We ran r2SCAN on Hf4CN (Imma, #74) and found that its E_form is -1.03 eV atom⁻¹.
When a vacant O site in alpha-silver gallium oxide (R-3m, #166) is calculated with r²SCAN with HSE06 band edges (remark: further charges may be stable), the no. of unpaired e⁻ (charge +2) is 0.00, the no. of unpaired e⁻ (charge +1) is 1 and the no. of unpaired e⁻ (charge 0) is 0.00.
We ran r2SCAN on MgAl2GeN4 (I-42m, #121) and found that its constant-volume temperature coefficient of the bandgap at room temperature is -0.50 meV/K, its explicit (electron-phonon) part of the zero-point shift of Eg is -360 meV and its constant-volume vibrational band-gap renormalisation at room temperature is -435 meV.
We ran PET-MAD-S 1.6 (machine-learned potential) on Cs2NbF4 (I4/mmm, #139) and found that its atomic volume is 20.2 Å^3/atom.